Hf4Ge4SeS3 in I4mm by DFT-LDA → V/N 16.9 A^3/atom
NiCu2Al2, (0001) film, about 10 Å thick (on the ordered crystal's own axes), with In for the outermost Al by r2SCAN meta-GGA → work function 3.56 eV